Within r2SCAN, La$_{2}$PdPt$_{4}$Ga$_{3}$ (space group P-4m2) is found to have an ε$_{1}$ at 633 nm of -3.9 and an imaginary part of the dielectric function at 633 nm of 17. Within r²SCAN with HSE06 band edges, a Sn atom occupying an In lattice site (Sn$_{\mathrm{In}}$) in CuZn$_{3}$InS$_{5}$ (space group P1) (site 1a at 1.0 0.6 0.2) is found to have a (+/0) charge transition level above the VBM of 1.43 eV, a donor ionization energy (+/0) of 0.74 eV, an acceptor ionization energy (0/-) of 1.52 eV and a (0/-) charge transition level below the CBM of 0.66 eV. Within HSE06, niobium dicarbide (space group P6$_{3}$/mmc) is found to have an atomic volume of 9.0 Å3/atom. Within r²SCAN with HSE06 band edges, an Al atom occupying a Ge lattice site (Al$_{\mathrm{Ge}}$) in CuGePS (space group R3m) (in the growth that favours it most) is found to have a formation energy for E$_{F}$ in the middle of the band gap of 0.71 eV. Within r²SCAN+rVV10, Ba$_{7}$Se$_{5}$S (space group Cmcm) is found to have a n(Ba 5p) per atom summed over filled states of 6.0, a Ba 5p-band center vs. E$_{F}$ (occupied states) of -14.69 eV, a n(Se 4p) per atom summed over filled states of 5.4, a Se 4p-band center vs. E$_{F}$ (occupied states) of -3.64 eV, a n(S 3p) per atom summed over filled states of 5.4 and a S 3p-band center vs. E$_{F}$ (occupied states) of -3.89 eV. Within a dielectric-dependent hybrid + SOC, Ba0.5Pb0.5Hf0.25Ge0.75O3/KTaO3 on KTaO3(001) (remark: this method failed a lab check: barrier for electrons) is found to have a CBO (KTaO$_{3}$ − Ba$_{0.5}$Pb$_{0.5}$Hf$_{0.25}$Ge$_{0.75}$O$_{3}$) of -0.059 eV. Sr$_{3}$Ga$_{2}$SbO$_{9}$ (space group P-3m1) was studied in r2SCAN, where its EFG V$_{zz}$ (Ga) equals -0.04 ×10²¹ V/m², its EFG V$_{zz}$ (Sb) equals -0.30 ×10²¹ V/m², its asymmetry parameter of the electric field gradient at Sb equals 0.00, its absolute value of the nuclear quadrupole coupling constant of antimony equals 3.95 MHz and its highest ν$_{NQR}$(Sb) equals 1.18 MHz. The Ga-H pair (Ga$_{\mathrm{Ti}}$–H$_{\mathrm{i}}$) in rutile (titania) was studied in r2SCAN (remark: sensitive to the host's soft mode), where its binding energy (Ga$_{\mathrm{Ti}}$[-] + H$_{\mathrm{i}}$[+] → (Ga$_{\mathrm{Ti}}$–H$_{\mathrm{i}}$)[0], energy released on pairing) equals 0.12 eV. Within r2SCAN, Ta$_{5}$W$_{5}$Mo$_{2}$ (space group C2/m) is found to have a calculated energy band gap of 0.00 eV. K on Ba's site in BaSrZn2O2Se2 (space group P3m1) was studied in r²SCAN with HSE06 band edges (remark: further charges may be stable), where its number of unpaired electrons (q = 0) equals 1 and its number of unpaired electrons (q = -1) equals 0.00. Y$_{2}$AlTeSeBr$_{3}$Cl$_{2}$ (space group C2) (gap: G0W0, wavelength: 193, period: 100, width: 30, height: 150) was studied in Meep, on r²SCAN with the gap of G₀W₀@r²SCAN, where its polarization extinction ratio (PER) of the wire grid at 193 nm equals 18.7 dB and its 193 nm transmittance as a wire-grid polarizer equals 33 %. TaNbW2Se8 (space group P3m1) was studied in rev-vdW-DF2, where its density of states N(E) averaged over approximately E$_{F}$ ± 0.4 eV equals 0.380 states/eV per atom.